First-principles data

Formula, Space group, Method, Remark, Result
MgCd2Zn3S6, No. 8, HSE06, -, cell volume V 532.4 Å³; number of atoms in the cell 24; volume per atom 22.18 Å³
rock-salt NaBr, Fm-3m, LDA, -, unit cell volume (Z = 4) 193.1 Å³
Ca36SnN12Te17, No. 5, r²SCAN, -, conventional cell volume 3300 Å³; number of formula units Z 2
AuCrO2, P63/mmc, r²SCAN, not the ground state, unit cell volume 96.12 Å³; number of atoms in the cell 8
RbSb2, C2/m, MACE-MPA-0 (machine-learned potential), -, volume of the unit cell 503.8 Å³; number of formula units Z 4
ScNi4Ga, No. 216, r²SCAN, -, unit-cell volume (Z = 4) 301.1 Å³
LaPtInSn2, P4/nmm, r²SCAN, -, unit-cell volume (10 atoms) 255.4 Å³
LaSc2Ga3, No. 123, GGA-PBEsol, -, volume of the conventional unit cell (Z = 1) 122.5 Å³
Cu3Zn2Al, Cmmm, vdW-DF-C09, -, volume of the unit cell (12 atoms) 147.9 Å³
TlAgCdSe2, No. 10, r2SCAN+rVV10, -, cell volume (10 atoms) 264.0 Å³
L10 TiRh, -, r²SCAN, -, volume of the conventional unit cell (2 atoms) 29.45 Å³
PrB6, Pm-3m, GGA-PBEsol, -, volume of the conventional unit cell 70.07 Å³; number of formula units Z 1
Ga2NSb, No. 115, PET-OMat-S (machine-learned potential), -, unit-cell volume 76.86 Å³; number of formula units Z 1
MgAl4As4Te, No. 36, r2SCAN+rVV10, -, conventional cell volume (120 atoms) 2929 Å³
CaRh3Ga2, No. 191, MS1, -, unit cell volume (6 atoms) 102.4 Å³
CdZnSe2, No. 156, GGA-PBE, -, unit cell volume 106.0 Å³; number of formula units Z 1; volume per atom 26.51 Å³
Ti6CuTe2, No. 189, HISS, -, conventional cell volume (9 atoms) 155.1 Å³; volume per atom 17.23 Å³
NpCu2Ge2, No. 139, GGA-PBE, -, conventional cell volume 172.2 Å³; number of atoms in the cell 10
NbHgI4, No. 12, HSE06+D3(BJ), -, cell volume 404.8 Å³; number of formula units Z 2; volume per atom 33.73 Å³
C2H5ClN4, P21/c, r2SCAN+rVV10, -, unit cell volume 523.7 Å³; number of atoms in the cell 48
wurtzite CdO, -, r²SCAN, -, volume of the unit cell (4 atoms) 65.88 Å³
DyZnPO, No. 166, GGA-PBEsol, -, unit-cell volume (hexagonal axes) 385.8 Å³; number of atoms in the cell 24; volume per atom 16.07 Å³
CrFeRuGa, Imm2, r²SCAN, -, unit cell volume 106.7 Å³; number of formula units Z 2; volume per atom 13.34 Å³
Pr2CuO4, I4/mmm, GGA-PBEsol, -, cell volume V (Z = 2) 179.0 Å³
TaMoB2, No. 166, GGA-PBE, -, conventional cell volume (hexagonal axes) 139.1 Å³; number of formula units Z 3; volume per atom 11.59 Å³
Cd5STe4, Cm, PET-MAD-S 1.6 (machine-learned potential), -, cell volume V 662.2 Å³; number of formula units Z 2
insizwaite (PtBi2), -, GGA-PBE, -, unit cell volume 318.9 Å³; number of atoms in the cell 12
LiAgP2, No. 9, MACE-MPA-0 (machine-learned potential), doubtful, volume of the unit cell 286.9 Å³; number of atoms in the cell 16
TiNbRu2, P4/mmm, GGA-PBE, -, volume of the unit cell 61.52 Å³; number of formula units Z 1
B1 ScN, -, LAK, -, volume of the conventional unit cell (Z = 4) 93.53 Å³; volume per atom 11.69 Å³
In3As2Sb, P63mc, GGA-PBEsol, -, unit-cell volume 363.5 Å³; number of atoms in the cell 12
PbGeC14, No. 44, PET-MAD-S 1.6 (machine-learned potential), -, unit cell volume 255.4 Å³; number of formula units Z 2